Calculated properties

Calculations on SrTlIn3 in I4mm with r2SCAN yield a heat of formation of -0.3 eV per atom.
With PET-OMAD-S (machine-learned potential), we obtain for rocksalt scandium antimonide in Fm-3m (at p = 1.5 GPa) a Voigt–Reuss–Hill shear modulus of 38.11 GPa, an isotropic Young's modulus in the Voigt–Reuss–Hill (VRH) scheme of 98.11 GPa, an elastic stiffness constant C11 of 185.8 GPa, an elastic stiffness constant C12 of 22.42 GPa, an elastic stiffness constant C44 of 21.58 GPa and a polycrystalline Poisson's ratio ν (Hill average) of 0.287.
Calculations on MgGa3 in Pm-3m with PBE yield a net spin moment of 0.0 Bohr magnetons per atom.
With SevenNet-0 (machine-learned potential), we obtain for HfZrCN in P4/mmm a heat of formation of -1.4 eV per atom.